Computed values

According to r²SCAN, monoclinic Cu2Ag5Zn4 (C2/m) has a mean Bader charge (Cu) of -0.04 e, a mean Bader charge (Ag) of -0.12 e and a mean Bader charge (Zn) of 0.16 e.
At the r²SCAN level, W on Si(111) shows an interface energy of 1.35 J/m².
According to PET-OMat-S (machine-learned potential), tetragonal Ni7PtSi4 (I-42m) (remark: doubtful) has an energy of mixing from Pt2Si and Ni2Si in the I4/mmm structure of 0.337 meV/atom.
According to r2SCAN + spin-orbit coupling, triclinic Sr2CrN3 (P-1) (remark: The undoped crystal's own electrons and holes change the coefficient by 10 μV/K or more up to 10¹⁸ per cm³ at 600 K and up to 10¹⁹ at 900 K, and the second set's often at heavier doping and lower temperature too. Those values, of which some even have their sign reversed, hang on the gap, and on giving electrons and holes the same relaxation time. r2SCAN usually makes a gap too narrow. HSE06 gives these bands a gap of 1.94 eV) has a undoped carriers of each sign (600 K) of 9.2e+16 per cm³ and a undoped carriers of each sign (900 K) of 3.3e+18 per cm³.
According to optPBE-vdW, trigonal HfWC (P31m) has a volume of 14.2 Å³/atom.
At the r2SCAN+rVV10 with HSE06 band edges level, InNbO4(110) (P2/c) on top of InF3(10-14) (R-3c) shows a valence offset (film less substrate) of 1.42 eV and a conduction offset (film less substrate) of -0.15 eV.
At the r²SCAN level, orthorhombic ErSi2 (Cmcm) shows a bulk modulus of 91 GPa.
At the r²SCAN level, tetragonal IrAu4Zn5 (P4/mmm) shows an elastic constant (C11) of 175 GPa, an elastic constant (C12) of 138 GPa, an elastic constant (C13) of 139 GPa, an elastic constant (C33) of 156 GPa, an elastic constant (C44) of 58.2 GPa and an elastic constant (C66) of 63.5 GPa.
At the GGA-PBEsol level, orthorhombic Zr2Cd3Ga (Fmmm) shows a volume of 19.8 Å³/atom.
At the r²SCAN level, tetragonal PrIrIn5 (P4/mmm) shows a reflectance (450 nm) of 55 %, a reflectance (550 nm) of 55 %, a reflectance (633 nm) of 56 % and a reflectance (650 nm) of 56 %.
At the r²SCAN level, a (0 1 1) slab of orthorhombic LaPd5Si2 (Immm) (half a layer of La termination above Pd) shows an outer atoms move out from slab middle (La) of -0.38 Å.
At the r²SCAN level, a (1 0 0) slab of alpha-BaAl2Ge2 (half a layer of Ba termination above Ge) shows a tensile surface stress averaged over directions of 0.3 N/m.